Calculations on Hf1 O4 Pb1 [P4̄m2] with PW91 yield a volume of the conventional unit cell of 76.10 Å³ and a number of atoms in the cell of 6.
Calculations on Hf7 O16 Zr1 [P1] with r²SCAN yield a cell volume of 267.8 Å³ and a number of formula units Z of 1.
With r²SCAN, we obtain for Pt2 Ta1 [Immm] a cell volume V (6 atoms) of 94.74 Å³.
With GGA-PBE, we obtain for B3 MgS a cell volume of 184.9 Å³ and a number of atoms in the cell of 8.
With MACE-MPA-0 (machine-learned potential), we obtain for Al1 O6 Sn2 Ta1 [P4/mmm] a unit-cell volume (Z = 1) of 124.4 Å³.
Calculations on α-Na2S2 [P-62m] with r²SCAN yield a volume of the conventional unit cell (Z = 3) of 267.4 Å³.
With r²SCAN, we obtain for AgGaSiTe4 [I-4] a unit cell volume of 436.0 Å³ and a number of atoms in the cell of 14.
With r2SCAN+rVV10, we obtain for Cd3 Mg1 Se6 Zn2 [P1] a unit-cell volume (12 atoms) of 310.3 Å³ and a volume per atom of 25.86 Å³.